At the r2SCAN+SOC level, negative charge carriers (e⁻) in AgCuGaInTe₄ in I-4, #82 (remark: The undoped crystal's own electrons and holes change the coefficient by 10 μV/K or more up to 10¹⁸ per cm³ at 900 K, and the second set's often at heavier doping and lower temperature too. Those values hang on the gap, and on giving electrons and holes the same relaxation time. r2SCAN usually makes a gap too narrow. HSE06 gives these bands a gap of 0.90 eV) shows a peak relaxation-time-normalized power factor at 300 K with S at least 100 μV K⁻¹ in absolute value of 0.89 ×10¹⁰ W/(m K² s) and a peak relaxation-time-normalized power factor at 600 K with S at least 100 μV K⁻¹ in absolute value of 8.4 ×10¹⁰ W/(m K² s). At the r2SCAN+SOC level, negative charge carriers (e⁻) in AsCaO₃ in P-1, #2 shows a maximum S²σ/τ at 300 K of 9.1 ×10¹⁰ W/(m K² s), a maximum S²σ/τ at 600 K of 17 ×10¹⁰ W/(m K² s) and a maximum S²σ/τ at 900 K of 22 ×10¹⁰ W/(m K² s). At the r2SCAN+SOC level, holes in CaTi5O11 in Pnma (remark: The holes are so heavy that they may hop rather than move in bands, which the calculation assumes) shows a maximum S²σ/τ at 300 K of 9.0 ×10¹⁰ W/(m K² s), a maximum S²σ/τ at 600 K of 16 ×10¹⁰ W/(m K² s) and a maximum S²σ/τ at 900 K of 21 ×10¹⁰ W/(m K² s). According to r2SCAN+SOC, holes in Sb2O3 in Pccn has a peak relaxation-time-normalized power factor at 300 K with S at least 100 μV K⁻¹ in absolute value of 4.0 ×10¹⁰ W/(m K² s). At the HSE06+SOC level, holes in the valence band of O₆Pd₂PtZn in Cmmm, #65 shows a maximum S²σ/τ at 300 K of 21 ×10¹⁰ W/(m K² s), a maximum S²σ/τ at 600 K of 44 ×10¹⁰ W/(m K² s) and a maximum S²σ/τ at 900 K of 57 ×10¹⁰ W/(m K² s). At the r2SCAN+SOC level, negative charge carriers (e⁻) in BiCuSe₂ in Pnma, #62 (remark: The undoped crystal's own electrons and holes change the coefficient by 10 μV/K or more up to 10¹⁹ per cm³ at 600 K and up to 10²⁰ at 900 K, and the second set's often at heavier doping and lower temperature too. Those values hang on the gap, and on giving electrons and holes the same relaxation time. r2SCAN usually makes a gap too narrow) shows a maximum S²σ/τ at 300 K of 24 ×10¹⁰ W/(m K² s), a maximum S²σ/τ at 600 K of 50 ×10¹⁰ W/(m K² s) and a maximum S²σ/τ at 900 K of 65 ×10¹⁰ W/(m K² s). According to r2SCAN+SOC, holes in the valence band of As₃Cd₄Rb in R-3m, #166 (remark: The undoped crystal's own electrons and holes change the coefficient by 10 μV/K or more up to 10¹⁹ per cm³ at 300 K, up to 10²⁰ at 600 K and up to 10²⁰ at 900 K, and the second set's often at heavier doping and lower temperature too. Those values, of which some even have their sign reversed, hang on the gap, and on giving electrons and holes the same relaxation time. r2SCAN usually makes a gap too narrow) has a peak relaxation-time-normalized power factor at 300 K with S at least 100 μV K⁻¹ in absolute value of 3.4 ×10¹⁰ W/(m K² s) and a peak relaxation-time-normalized power factor at 600 K with S at least 100 μV K⁻¹ in absolute value of 13 ×10¹⁰ W/(m K² s). According to r2SCAN+SOC, holes in SrLaAuTe2Se in Cmcm (remark: The undoped crystal's own electrons and holes change the coefficient by 10 μV/K or more up to 10¹⁸ per cm³ at 900 K, and the second set's often at heavier doping and lower temperature too. Those values hang on the gap, and on giving electrons and holes the same relaxation time. r2SCAN usually makes a gap too narrow) has a maximum S²σ/τ at 300 K of 4.9 ×10¹⁰ W/(m K² s), a maximum S²σ/τ at 600 K of 14 ×10¹⁰ W/(m K² s) and a maximum S²σ/τ at 900 K of 24 ×10¹⁰ W/(m K² s). According to r2SCAN+SOC, holes in the valence band of PZT 75/25 in Pm, #6 has a maximum S²σ/τ at 300 K of 8.9 ×10¹⁰ W/(m K² s), a maximum S²σ/τ at 600 K of 26 ×10¹⁰ W/(m K² s) and a maximum S²σ/τ at 900 K of 41 ×10¹⁰ W/(m K² s). According to r2SCAN+SOC, electrons in Rb6Si2O7 in P21/c has a maximum S²σ/τ at 300 K of 2.7 ×10¹⁰ W/(m K² s), a maximum S²σ/τ at 600 K of 7.5 ×10¹⁰ W/(m K² s) and a maximum S²σ/τ at 900 K of 14 ×10¹⁰ W/(m K² s). At the HSE06+SOC level, electrons in thortveitite (Sc2Si2O7) in C2/m shows a maximum S²σ/τ at 300 K of 5.4 ×10¹⁰ W/(m K² s), a maximum S²σ/τ at 600 K of 14 ×10¹⁰ W/(m K² s) and a maximum S²σ/τ at 900 K of 20 ×10¹⁰ W/(m K² s). According to HSE06+SOC, holes in the valence band of AgSScSe in R3m, #160 has a peak relaxation-time-normalized power factor at 300 K with S at least 100 μV K⁻¹ in absolute value of 2.7 ×10¹⁰ W/(m K² s) and a peak relaxation-time-normalized power factor at 600 K with S at least 100 μV K⁻¹ in absolute value of 14 ×10¹⁰ W/(m K² s).